First-principles data

Task: estimate the r²SCAN result for CaFe2Se4 [P4/nbm].
Answer: magnetic moment 0.00 μB/formula unit

Q: What does GGA-PBE give for BiLaBr6 [R3, rhombohedral]?
A: The magnetic moment is 0.00 μB/formula unit.